Computed values

Crystal & Symmetry & Case & Theory & Remark & Result & expt. \\
\hline
rhombohedral CrMoN2 & R3m & - & r2SCAN & - & net magnetic moment 0.00 μB per atom & - \\
cubic ordered YSb0.25P0.75 & Pm-3m & - & PET-OMAD-S (machine-learned potential) & - & volume 23.8 Å³ per atom & - \\
monoclinic O8P2W & C2/m & - & r2SCAN+rVV10 with independent particles and HSE06's gap, at long wavelengths & - & long-wave birefringence by independent particles 0.105; long-wave refractive index by independent particles 1.87 & - \\
tetragonal Si2Tc3 & I4/mmm & - & r2SCAN & - & net magnetic moment 0.00 μB per atom & - \\
AgHCO3 & P-1 & - & r2SCAN+D4 & - & volume 10.6 Å³ per atom & - \\
LiCo2CrO4 & C2/m & - & r2SCAN+U & - & density 5.46 g/cm³ & - \\
hexagonal Be3Cu2Hf & P6/mmm & - & r2SCAN & - & volume 11.5 Å³ per atom & - \\
cubic Ca2PdPt & Fm-3m & - & PBEsol & - & density 7.77 g/cm³; states at Fermi level 0.23 per eV per atom & - \\
MgNiN & P42/mmc & - & PBE & - & shear modulus 50 GPa; Young's modulus 133 GPa & - \\
orthorhombic Al2Se4Zn & Pmm2 & gap: HSE06, wavelength: 589, thickness: 500 & r2SCAN with independent particles and HSE06's gap, where absorption reaches 1 per μm & 0.95 eV above the gap & photon energy at which absorption reaches 1 per μm 3.07 eV & - \\
tetragonal O3PbTi & P4mm & +1.6% biaxial strain parallel to (001) & PBEsol & - & mean electronic relative permittivity 7.476; long-wavelength refractive index (mean over directions) 2.734 & unstrained O3PbTi (P4mm): electronic permittivity 6.25, refractive index 2.6977 (at 589 nm) \\
Li2GeTe2 & P-3m1 & - & r2SCAN+rVV10 & without LO-TO splitting & highest zone-center phonon frequency 314 cm⁻¹ & - \\